First-principles data

r²SCAN run on Nb2VSi6 (C222) finished: density of states at the Fermi level = 0.41 per eV per atom
r²SCAN run on thorium technetium silicide ThTc₂Si₂ (I4/mmm) finished: density of states at the Fermi level = 0.89 per eV per atom
r²SCAN run on Mn2RhPt9 (P4/mmm) finished: density of states at the Fermi level = 0.97 per eV per atom
r²SCAN run on TaAl₃LaSr₃O₁₂ (Amm2) finished: density of states at the Fermi level = 0.26 per eV per atom
r²SCAN run on intermetallic Ti₂IrPd₅ (Pbam) finished: density of states at the Fermi level = 0.44 per eV per atom
r²SCAN run on lanthanum rhenium silicide LaRe₂Si₂ (Imma) finished: density of states at the Fermi level = 0.31 per eV per atom
r²SCAN run on intermetallic ScFe₃Rh₄ (P4/mmm) finished: density of states at the Fermi level = 0.67 per eV per atom
r²SCAN run on intermetallic LaAu₇Zn₅ (Imm2) finished: density of states at the Fermi level = 0.34 per eV per atom
r²SCAN run on lithium rhodium germanide Li₂RhGe₂ (R-3m) finished: density of states at the Fermi level = 0.25 per eV per atom
r²SCAN run on intermetallic LaYPtCu (Amm2) finished: density of states at the Fermi level = 0.75 per eV per atom
r²SCAN run on intermetallic In₆Ga₃Sn (R32) finished: density of states at the Fermi level = 0.37 per eV per atom
r²SCAN run on barium niobium oxide BaNb₄O₆ (P4/mmm) finished: density of states at the Fermi level = 0.21 per eV per atom
r²SCAN run on PtCu2Zn (Pmmn) finished: density of states at the Fermi level = 0.30 per eV per atom
r2SCAN+rVV10 run on copper platinum telluride CuPt₂Te₄ (Cmmm) finished: density of states at the Fermi level = 0.28 per eV per atom
r²SCAN run on intermetallic NiZn₆ (Cmcm) finished: density of states at the Fermi level = 0.26 per eV per atom
r²SCAN run on intermetallic Nb₂MnRh₉ (P4/mmm) finished: density of states at the Fermi level = 0.73 per eV per atom